First-principles data

* BaNb7O9 (space group P4/mmm): DFT-r2SCAN (remark: without LO-TO splitting) top optical phonon 567 cm⁻¹
* NbTi5C6 (space group P-3m1), +3% uniaxial strain along [0001], other dimensions held: DFT-PBEsol (remark: without LO-TO splitting) top optical phonon 699 cm⁻¹
* Bi3NbO7 (space group P-1): DFT-r2SCAN (remark: has imaginary modes; without LO-TO splitting) top optical phonon 803 cm⁻¹
* W4Nb3 (space group R3m): MACE-MPA-0 (machine-learned potential) (remark: without LO-TO splitting) top optical phonon 247 cm⁻¹
* Hf5ScRh4 (space group P4/mmm): PET-OMat-S (machine-learned potential) (remark: without LO-TO splitting) top optical phonon 195 cm⁻¹
* Ta2TiIr (space group Fm-3m): DFT-HSE06 (remark: without LO-TO splitting) top optical phonon 271 cm⁻¹
* AgY2AsTe2 (space group I-4m2), keeping the AgIn2AsTe2 lattice: DFT-PBEsol (remark: without LO-TO splitting) top optical phonon 231 cm⁻¹
* InAu2Al (space group P4/mmm): PET-OMat-S (machine-learned potential) (remark: without LO-TO splitting) top optical phonon 215 cm⁻¹